r2SCAN meta-GGA gives trigonal TaNbGaB (P-3m1) an intraband plasma frequency of 3.52 eV, a Fermi velocity vF (rms) of 5.63 ×10⁵ m/s, a resistivity–mean free path product (ρλ) of 23.9 ×10⁻¹⁶ Ω m², a minimum unscreened plasma frequency of 3.49 eV, a maximum Drude plasma frequency of 3.53 eV and a ρ × λ (best axis) of 21.9 ×10⁻¹⁶ Ω m².
r2SCAN meta-GGA gives rhombohedral LaY (R3m) an intraband plasma frequency of 2.50 eV, a Fermi velocity vF (rms) of 3.08 ×10⁵ m/s, a resistivity–mean free path product (ρλ) of 25.9 ×10⁻¹⁶ Ω m², a minimum unscreened plasma frequency of 1.63 eV, a maximum Drude plasma frequency of 2.84 eV and a ρ × λ (best axis) of 20.4 ×10⁻¹⁶ Ω m².
r2SCAN meta-GGA gives rhombohedral SrCa2LaIn4 (R-3m) an intraband plasma frequency of 4.32 eV, a Fermi velocity vF (rms) of 6.19 ×10⁵ m/s, a resistivity–mean free path product (ρλ) of 17.3 ×10⁻¹⁶ Ω m², a minimum unscreened plasma frequency of 4.25 eV, a maximum Drude plasma frequency of 4.47 eV and a ρ × λ (best axis) of 16.8 ×10⁻¹⁶ Ω m².
r2SCAN meta-GGA predicts that Pd2Ag2Bi (C2/m) has an intraband plasma frequency of 5.55 eV, a Fermi velocity vF (rms) of 7.76 ×10⁵ m/s, a resistivity–mean free path product (ρλ) of 13.1 ×10⁻¹⁶ Ω m², a minimum unscreened plasma frequency of 4.35 eV, a maximum Drude plasma frequency of 6.66 eV and a ρ × λ (best axis) of 9.57 ×10⁻¹⁶ Ω m².